Computed values

Calculations on the potassium palladium telluride KPdTe (space group P4/nmm, #129) with r2SCAN+rVV10 yield a magnetic moment per formula unit of 0.00 μB.

With r2SCAN meta-GGA, we obtain for the cesium manganese zinc fluoride Cs$_3$Mn$_2$ZnF$_9$ (space group P6$_3$/mmc, #194) a magnetic moment per formula unit of 0.00 μB.

With r2SCAN meta-GGA, we obtain for PoTe$_4$At$_5$ (space group I4/mmm, #139) a magnetic moment per formula unit of 0.00 μB.

Calculations on potassium tetraselenoantimonate (K$_3$SbSe$_4$) (space group R3c, #161) with HSEsol yield a magnetic moment per formula unit of 0.00 μB.

With HISS, we obtain for Co$_8$Au intermetallic (space group I4/mmm, #139) a magnetic moment per formula unit of 14.60 μB.

With r2SCAN+rVV10, we obtain for the lithium copper telluride Li$_8$Cu$_6$Te$_7$ (space group R3, #146) a magnetic moment per formula unit of 0.00 μB.

Calculations on NaHf2B5 (space group R-3m) with r2SCAN meta-GGA yield a magnetic moment per formula unit of 0.00 μB.

With r2SCAN meta-GGA, we obtain for K$_2$Sb$_4$O$_{11}$ (space group Pmma, #51) a magnetic moment per formula unit of 0.00 μB.

With r2SCAN+U, we obtain for GdV(PO$_4$)$_2$ (space group C2, #5) a magnetic moment per formula unit of 0.00 μB.

Calculations on Ag$_2$CdTeI$_2$ (space group Imm2, #44) with r2SCAN+rVV10 yield a magnetic moment per formula unit of 0.00 μB.

With PBEsol+SOC, we obtain for VRhCo$_4$ intermetallic (space group F$\bar{4}$3m, #216) (remark: doubtful; another spin order may be lower) a magnetic moment per formula unit of 5.57 μB.

Calculations on Sr3RuSb3 (space group P3m1) with r2SCAN meta-GGA yield a magnetic moment per formula unit of 0.15 μB.